[DFT-r2SCAN] Nb5AsTe2 (Pm), far pair: minimum distance between the two arsenic atoms = 4.931 Å